{"formula": "Li4Mn3Ti5O16", "sg": "No. 1", "xc": "r²SCAN+U", "E_f [eV atom⁻¹]": -2.79}
{"formula": "Ni2Pd3O8", "sg": "No. 166", "xc": "r²SCAN+U", "E_f [eV atom⁻¹]": -0.76}
{"formula": "LiNbO3-type ZnSnO3", "sg": "R3c", "xc": "HSEsol", "E_f [eV atom⁻¹]": -1.68}
{"formula": "BaLa", "sg": "Cmmm", "xc": "r²SCAN+D3(BJ)", "E_f [eV atom⁻¹]": 0.22}
{"formula": "CsCuS", "sg": "No. 63", "xc": "DFT-HSE06", "E_f [eV atom⁻¹]": -0.88}
{"formula": "FeNb4V3Se20", "sg": "Pm", "xc": "r²SCAN+rVV10", "E_f [eV atom⁻¹]": -0.77}
{"formula": "Zr5Ga2Sb2", "sg": "No. 64", "xc": "DFT-r2SCAN", "E_f [eV atom⁻¹]": -0.79}
{"formula": "EuPo", "sg": "No. 225", "xc": "r²SCAN+rVV10", "E_f [eV atom⁻¹]": -1.68}